Simulation summary

[DFT (r2SCAN)] RuO3 in P6322: O quadrupolar coupling constant CQ (absolute value) = 2.66 MHz, maximum oxygen nuclear quadrupole resonance (NQR) frequency = 0.797 MHz
[DFT (r2SCAN)] BaScMgPt2 in I-4m2: Sc quadrupolar coupling constant CQ (absolute value) = 13.0 MHz, maximum scandium nuclear quadrupole resonance (NQR) frequency = 2.79 MHz, Vzz(Mg) = 0.81 ×10²¹ V/m², quadrupole asymmetry parameter for magnesium = 0.00, Mg quadrupolar coupling constant CQ (absolute value) = 3.88 MHz, maximum magnesium nuclear quadrupole resonance (NQR) frequency = 1.16 MHz
[r2SCAN+U+rVV10] trigonal Cl6PbSnV in P-31c, No. 163: V quadrupolar coupling constant CQ (absolute value) = 0.023 MHz, maximum vanadium nuclear quadrupole resonance (NQR) frequency = 0.005 MHz, Vzz(Cl) = -8.41 ×10²¹ V/m², quadrupole asymmetry parameter for chlorine = 0.74, Cl quadrupolar coupling constant CQ (absolute value) = 16.6 MHz, maximum chlorine nuclear quadrupole resonance (NQR) frequency = 9.02 MHz
[r2SCAN+U+rVV10] monoclinic C6H12CaCoO12 in C2/c, No. 15: Co quadrupolar coupling constant CQ (absolute value) = 109 MHz, maximum cobalt nuclear quadrupole resonance (NQR) frequency = 21.5 MHz
[DFT (r2SCAN)] NaLiSe in Pnma: Li quadrupolar coupling constant CQ (absolute value) = 0.014 MHz, maximum lithium nuclear quadrupole resonance (NQR) frequency = 0.007 MHz, Vzz(Se) = 1.44 ×10²¹ V/m², quadrupole asymmetry parameter for selenium = 0.46
[r2SCAN+rVV10] triclinic C4H2ClF6N3O in P-1, No. 2: Cl quadrupolar coupling constant CQ (absolute value) = 69.1 MHz, maximum chlorine nuclear quadrupole resonance (NQR) frequency = 34.6 MHz
[r2SCAN+rVV10] monoclinic Al2Ba2Sb4Sr in C2/m, No. 12: Sr quadrupolar coupling constant CQ (absolute value) = 42.2 MHz, maximum strontium nuclear quadrupole resonance (NQR) frequency = 7.03 MHz, Vzz(Al) = -1.40 ×10²¹ V/m², quadrupole asymmetry parameter for aluminum = 0.06, Al quadrupolar coupling constant CQ (absolute value) = 4.96 MHz, maximum aluminum nuclear quadrupole resonance (NQR) frequency = 1.49 MHz
[DFT (r2SCAN)] tetragonal CaOSiSr2 in P4/mmm, No. 123: O quadrupolar coupling constant CQ (absolute value) = 0.940 MHz, maximum oxygen nuclear quadrupole resonance (NQR) frequency = 0.282 MHz
[DFT (r2SCAN)] Sc2ZrZn in P4mm: Zn quadrupolar coupling constant CQ (absolute value) = 4.99 MHz, maximum zinc nuclear quadrupole resonance (NQR) frequency = 1.50 MHz
[DFT (r2SCAN)] tetragonal GaMoZr2 in P4/mmm, No. 123: Mo quadrupolar coupling constant CQ (absolute value) = 1.66 MHz, maximum molybdenum nuclear quadrupole resonance (NQR) frequency = 0.497 MHz, Vzz(Ga) = 0.51 ×10²¹ V/m², quadrupole asymmetry parameter for gallium = 0.00, Ga quadrupolar coupling constant CQ (absolute value) = 2.13 MHz, maximum gallium nuclear quadrupole resonance (NQR) frequency = 1.06 MHz
[DFT (r2SCAN)] tetragonal Cu2S4SnZn in I-42m, No. 121: S quadrupolar coupling constant CQ (absolute value) = 18.0 MHz, maximum sulfur nuclear quadrupole resonance (NQR) frequency = 9.24 MHz
[DFT (r2SCAN)] orthorhombic AuLaOSe in Cmme, No. 67: O quadrupolar coupling constant CQ (absolute value) = 0.191 MHz, maximum oxygen nuclear quadrupole resonance (NQR) frequency = 0.054 MHz, Vzz(Se) = -24.0 ×10²¹ V/m², quadrupole asymmetry parameter for selenium = 0.61